vdW-DF run on W3Mo (space group P4/mmm) finished: unit cell volume = 66.09 Å³, number of formula units Z = 1, volume per atom = 16.52 Å³